Compound; Space group; Functional; Result
C4HgMnN4Se4; I-4, tetragonal; r2SCAN; "electron eff. mass (ab plane) 1.5 m0; effective electron mass in the c direction 2.2 m0"
NdRbSe2; R-3m, rhombohedral; r²SCAN+rVV10; "electron eff. mass (ab plane) 0.47 m0; effective electron mass in the c direction 0.71 m0"
C5H8ClNO3; P2_12_12_1, orthorhombic; r²SCAN+rVV10; "m_e* along a 1.9 m0; effective electron mass in the c direction 6.6 m0"
EuFMoO4; P2_1/c, monoclinic; r2SCAN; m_e* along a 22 m0
LiO4OsRb3; C2/c, monoclinic; r2SCAN; "effective electron mass at 4° to the [101] direction 11 m0; effective mass of electrons along the crystallographic b axis 19 m0"
AuRbS3Th; Cmcm, orthorhombic; r²SCAN+rVV10; "m_e* along a 0.45 m0; effective electron mass in the c direction 0.48 m0; effective mass of electrons along the crystallographic b axis 0.58 m0"
Pr5As2O10Cl; C2/m; r2SCAN; "effective electron mass in the c direction 0.72 m0; conduction-band effective mass along the bc-plane normal 0.87 m0; effective mass of electrons along the crystallographic b axis 0.93 m0"
Rb3Pm(BO3)2; P-3m1; r2SCAN; "electron eff. mass (ab plane) 0.66 m0; effective electron mass in the c direction 0.41 m0"
C8H7NO6; P2_1/m, monoclinic; r²SCAN+rVV10; "electron effective mass in a direction tilted 5 degrees from the perpendicular to the ab plane 1.3 m0; effective mass of electrons along the crystallographic b axis 2.1 m0; electron effective mass along a direction 5° from [100] 13 m0"
MnNa4Ni3O8; C2/m, monoclinic; r²SCAN+U; "electron effective mass along a direction 13° from [100] 1.6 m0; effective mass of electrons along the crystallographic b axis 5.3 m0; electron effective mass in a direction tilted 13 degrees from the perpendicular to the ab plane 6.8 m0"
CrLiO4P; P2_1/m, monoclinic; r²SCAN+U; "effective mass of electrons along the crystallographic b axis 8.7 m0; electron effective mass in a direction tilted 3 degrees from the perpendicular to the ab plane 8.8 m0; electron effective mass along a direction 3° from [100] 20 m0"
C12H12Dy2N2O16; P-1, triclinic; r²SCAN+rVV10; effective mass of electrons along the crystallographic b axis 2.9 m0
KNaMoO2F4; P4/nmm; r2SCAN; electron eff. mass (ab plane) 8.2 m0
Cs2Na2NpSe4; C2/m, monoclinic; r²SCAN+rVV10; "effective mass of electrons along the crystallographic b axis 4.1 m0; effective electron mass at 30° to the [101] direction 48 m0"
NaScW2O8; P2/c; r2SCAN; "effective electron mass in the c direction 1.6 m0; effective mass of electrons along the crystallographic b axis 4.9 m0"
Na4NdSm3Se8; R-3m; r²SCAN+rVV10; "electron eff. mass (ab plane) 0.47 m0; effective electron mass in the c direction 0.66 m0"
FeMg4O5; P-1, triclinic; r²SCAN+U; m_e* along a 4.2 m0
O6WY2; P2_12_12_1, orthorhombic; r2SCAN; "m_e* along a 3.0 m0; effective mass of electrons along the crystallographic b axis 3.3 m0; effective electron mass in the c direction 27 m0"
LiRb2S4U; P2/m, monoclinic; r²SCAN+rVV10; "effective mass of electrons along the crystallographic b axis 16 m0; m_e* along a 22 m0"
Zn2ZrF8; C2/m; r2SCAN; "effective mass of electrons at an angle of 16° to the crystallographic c axis 0.93 m0; electron effective mass m* along a direction tilted 16° from the reciprocal axis a* 0.95 m0; effective mass of electrons along the crystallographic b axis 0.99 m0"
C6H12N6O10Zn; P-1, triclinic; r²SCAN+rVV10; "effective electron mass at 4° to the [101] direction 8.3 m0; effective electron mass at 14° to the [011] direction 42 m0"
Ca2CrO8Ta2; P-1, triclinic; r²SCAN+U; "electron effective mass along a direction 2° from [100] 6.5 m0; effective electron mass at 19° to the [01−1] direction 16 m0; effective electron mass at 5° to the [011] direction 35 m0"
Br2CdFK; P2_1/m, monoclinic; r²SCAN+rVV10; "effective mass of electrons along the crystallographic b axis 0.33 m0; electron effective mass m* along a direction tilted 18° from the reciprocal axis a* 0.42 m0; effective mass of electrons at an angle of 18° to the crystallographic c axis 0.53 m0"
AgCaScTe3; Cmcm, orthorhombic; r²SCAN+rVV10; "m_e* along a 0.35 m0; effective mass of electrons along the crystallographic b axis 1.9 m0; effective electron mass in the c direction 2.0 m0"
Br6GaNa2Pu; R3, rhombohedral; r²SCAN+rVV10; "electron eff. mass (ab plane) 43 m0; effective electron mass in the c direction 30 m0"
β-O4Sr2V; -; r²SCAN+U; "effective mass of electrons along the crystallographic b axis 4.7 m0; effective electron mass in the c direction 30 m0"
CrF6Tc; C2/m, monoclinic; r²SCAN+U; "effective mass of electrons along the crystallographic b axis 0.72 m0; effective electron mass in the c direction 0.83 m0"
F3NbO; P4_2/mnm, tetragonal; r²SCAN+rVV10; "electron eff. mass (ab plane) 9.1 m0; effective electron mass in the c direction 0.38 m0"
BeF5Pu; C2/c, monoclinic; r2SCAN; effective electron mass at 2° to the [101] direction 20 m0
At2SiSm2; R-3m, rhombohedral; r²SCAN+rVV10; "electron eff. mass (ab plane) 0.20 m0; effective electron mass in the c direction 6.4 m0"
Ba3CaO4; Amm2; r2SCAN; "effective electron mass in the c direction 0.75 m0; m_e* along a 0.88 m0; effective mass of electrons along the crystallographic b axis 0.93 m0"
IMgTeTl; P3m1, trigonal; r²SCAN+rVV10; "electron eff. mass (ab plane) 0.58 m0; effective electron mass in the c direction 0.28 m0"